Computed values

crystal, symmetry, theory, result
FeNi2Pt, "Pmmm, #47", DFT-PBEsol, unit-cell volume 47.74 Å³; number of formula units Z 1; volume per atom 11.94 Å³
CeGaO3, "Pm-3m, #221", MACE-MPA-0 (machine-learned potential), cell volume V (5 atoms) 59.02 Å³
ordered Mg0.75Zn0.25O, "P-6m2, #187", DFT (LDA), unit cell volume 85.67 Å³; number of atoms in the cell 8
SrMg2P2, "P-3m1, #164", DFT-PBE, unit-cell volume 117.0 Å³; number of atoms in the cell 5
ScSn2TaO6, "Fm-3m, #225", DFT-r2SCAN, unit cell volume (Z = 4) 534.6 Å³; volume per atom 13.37 Å³
ZrPt4Pd, "Cmcm, #63", DFT-PBEsol, cell volume (24 atoms) 374.1 Å³
HgCdSSe, "Pmm2, #25", PET-OMAD-S (machine-learned potential), unit-cell volume 106.7 Å³; number of atoms in the cell 4
FePt2Ni, "P4/mmm, #123", SevenNet-l3i5 (machine-learned potential), unit-cell volume 52.96 Å³; number of atoms in the cell 4
Ba4Ru4As3PF4, "I4mm, #107", DFT-PBEsol, unit-cell volume 636.4 Å³; number of atoms in the cell 32; volume per atom 19.89 Å³
SrInAl, "Pnma, #62", DFT-r2SCAN, conventional cell volume 328.1 Å³; number of formula units Z 4
Li2SnF6, "P-31m, #162", r²SCAN+rVV10, conventional cell volume (Z = 1) 94.14 Å³
MgSi2O5, "Cmcm, #63", MACE-MPA-0 (machine-learned potential), unit cell volume (Z = 4) 314.2 Å³